According to r2SCAN, Ti10ZnSb5 [I422] has a ρλ along the worst axis of 37.9 ×10⁻¹⁶ Ω m².

According to r2SCAN, Pa<sub>2</sub>RhC<sub>2</sub> [I4/mmm] has a ρλ along the worst axis of 50.7 ×10⁻¹⁶ Ω m².

At the r2SCAN level, SrRh<sub>2</sub>Sb<sub>2</sub> [C2/m] shows a ρλ along the worst axis of 26.9 ×10⁻¹⁶ Ω m².

According to r2SCAN, La<sub>2</sub>Ag<sub>4</sub>Zn<sub>3</sub>Al [P-4m2] has a ρλ along the worst axis of 24.0 ×10⁻¹⁶ Ω m².

At the r2SCAN level, Pd<sub>8</sub>CuGa<sub>2</sub> [Immm] shows a ρλ along the worst axis of 15.0 ×10⁻¹⁶ Ω m².

At the r2SCAN level, FeAuAl<sub>2</sub> [P4/mmm] shows a ρλ along the worst axis of 23.7 ×10⁻¹⁶ Ω m².

According to r2SCAN, Sc<sub>3</sub>InSn<sub>2</sub> [C2/c] has a ρλ along the worst axis of 34.8 ×10⁻¹⁶ Ω m².

At the r2SCAN level, Pd<sub>4</sub>Au<sub>3</sub>In [I4/mmm] shows a ρλ along the worst axis of 22.9 ×10⁻¹⁶ Ω m².

At the r2SCAN level, Sc<sub>3</sub>TiNi<sub>8</sub> [R3m] shows a ρλ along the worst axis of 20.2 ×10⁻¹⁶ Ω m².

According to r2SCAN, Rb<sub>3</sub>Cu<sub>8</sub>S<sub>6</sub> [C2/m] has a ρλ along the worst axis of 410 ×10⁻¹⁶ Ω m².

According to r2SCAN, La<sub>2</sub>Co<sub>2</sub>Sn<sub>2</sub>C [C2/m] has a ρλ along the worst axis of 24.8 ×10⁻¹⁶ Ω m².

According to r2SCAN+U, Ni7(PO4)6 [P-1] has a ρλ along the worst axis of 155 ×10⁻¹⁶ Ω m² and a spin polarization P of the electric current of 100 %.